{"compound": "trigonal NiNb3F18(10-10) surface", "space_group": "P321, #150", "method": "HSE06, as a correction to r2SCAN+rVV10", "surface ionisation energy by HSE06 [eV]": 11.69, "surface electron affinity by HSE06 at the most stable face [eV]": 8.40}
{"compound": "monoclinic Ca2Ni3O8(100) surface", "space_group": "C2/m, #12", "method": "HSE06, as a correction to r2SCAN+U+rVV10", "remark": "about 3.5 eV more on a face of like energy; a learned potential puts a cut that couldn't be used 0.40 J/m² lower", "surface ionisation energy by HSE06 [eV]": 3.82, "surface electron affinity by HSE06 at the most stable face [eV]": 1.34}
{"compound": "orthorhombic Ho3CoO6(110) surface", "space_group": "Cmc21, #36", "method": "HSE06, as a correction to r2SCAN+rVV10", "remark": "4f levels left out", "surface ionisation energy by HSE06 [eV]": 6.03, "surface electron affinity by HSE06 [eV]": 2.76}
{"compound": "monoclinic RbTlO(31-1) surface", "space_group": "C2/m, #12", "method": "HSE06, as a correction to r2SCAN+rVV10", "surface ionisation energy by HSE06 [eV]": 3.57, "surface electron affinity by HSE06 [eV]": 1.58}